Na3CrO4 (Pmn21) was studied in r2SCAN+U (remark: the magnetic order is undecided), where its maximum on-site magnetic moment equals 0.78 μ_B, its net magnetization equals 0.10 T and its energy change from FM to the most stable non-FM ordering equals 1 meV per magnetic atom. Within r²SCAN, Y₃NiAlS₇ (P6₃) is found to have a maximum on-site magnetic moment of 1.37 μ_B, a net magnetization of 0.00 T and an energy change from FM to the most stable non-FM ordering of -32 meV per magnetic atom. TaMoO (Cmc21) was studied in r²SCAN (remark: the magnetic order is undecided), where its maximum on-site magnetic moment equals 0.34 μ_B, its net magnetization equals 0.08 T, its spin polarization ratio at the Fermi energy (absolute value) equals 8 % and its energy change from FM to the most stable non-FM ordering equals 1 meV per magnetic atom. Within r2SCAN+U, LuWO₄ (P2/c) is found to have a maximum on-site magnetic moment of 0.40 μ_B, a net magnetization of 0.00 T and an energy change from FM to the most stable non-FM ordering of -2 meV per magnetic atom. Within r2SCAN+U, K3Mn2F7 (I4/mmm) is found to have a maximum on-site magnetic moment of 4.22 μ_B, a net magnetization of 0.00 T and an energy change from FM to the most stable non-FM ordering of -28 meV per magnetic atom. Within r²SCAN, cuspidine-type Gd₄Ga₂O₉ (remark: the magnetic order is undecided) is found to have a maximum on-site magnetic moment of 6.86 μ_B, a net magnetization of 0.00 T and an energy change from FM to the most stable non-FM ordering of -3 meV per magnetic atom. Cs₃Fe₄Co₂As₆ (Immm) was studied in r²SCAN, where its maximum on-site magnetic moment equals 2.76 μ_B, its net magnetization equals 0.00 T and its spin polarization ratio at the Fermi energy (absolute value) equals 0.00 %. Within r²SCAN, MnTiN₂ (P2/c) is found to have a maximum on-site magnetic moment of 3.91 μ_B, a net magnetization of 0.00 T, a spin polarization ratio at the Fermi energy (absolute value) of 0.00 % and an energy change from FM to the most stable non-FM ordering of -69 meV per magnetic atom.